Calculated properties

Task: estimate the PBEsol result for Pb2STe in Pmmn.
Answer: unit cell volume 236.2 Å³, number of atoms in the cell 8 and volume per atom 29.53 Å³

Task: estimate the PET-OMat-S (machine-learned potential) result for Pt₄GeS₄Se in R3m.
Answer: unit cell volume (hexagonal axes, Z = 3) 512.9 Å³

Q: What does PBEsol give for Mg₂HgZn₂Te₅ in I-4m2?
A: The unit cell volume is 627.3 Å³ and the number of formula units Z is 2.

Q: What does r2SCAN give for kesterite Cu₂ZnGeTe₄?
A: The unit cell volume is 435.0 Å³ and the number of atoms in the cell is 16.

Q: What does PBEsol give for Mg₂LaTaO₆ in P4/mmm?
A: The unit cell volume is 151.9 Å³ and the number of formula units Z is 1.

Task: estimate the r2SCAN result for NdNbO₄ in C2/c.
Answer: unit cell volume (Z = 4) 321.6 Å³

Q: What does revPBE give for Al₃GaSbAs₃ in R3m?
A: The unit cell volume (hexagonal axes) is 615.9 Å³ and the number of atoms in the cell is 24.

Q: What does HSE06 give for MoAg₈ in I4/mmm?
A: The unit cell volume (Z = 2) is 324.6 Å³ and the volume per atom is 18.03 Å³.

Task: estimate the r2SCAN result for Ca₇ZrIrZn in Cmcm.
Answer: unit cell volume 1381 Å³, number of atoms in the cell 40 and volume per atom 34.52 Å³

Task: estimate the LDA result for β-BaZrP₂O₈.
Answer: unit cell volume (Z = 1) 173.1 Å³

Q: What does r2SCAN give for GeV₂O₇ in P-42₁m?
A: The unit cell volume is 291.4 Å³, the number of formula units Z is 2 and the volume per atom is 14.57 Å³.

Q: What does r2SCAN give for perovskite CsCaH₃ in Pm-3m?
A: The unit cell volume is 97.55 Å³ and the number of formula units Z is 1.

Q: What does MACE-MPA-0 (machine-learned potential) give for Mn₂Pd₆Ag in C2/m (remark: not the ground state)?
A: The unit cell volume is 281.2 Å³ and the number of atoms in the cell is 18.

Task: estimate the r2SCAN+rVV10 result for PbBr in I4/mmm.
Answer: unit cell volume 282.3 Å³, number of atoms in the cell 8 and volume per atom 35.29 Å³

Q: What does r2SCAN give for Pb₂Fe₂O₅ in Pbcn?
A: The unit cell volume is 680.8 Å³ and the number of formula units Z is 4.

Task: estimate the PBEsol result for Ti2Ni2GeSi in P4mm.
Answer: unit cell volume (6 atoms) 80.18 Å³